First-principles data

1. AgCuCa2 (Amm2), (001) facet: RPBE O adsorption energy (RPBE) -1.30 eV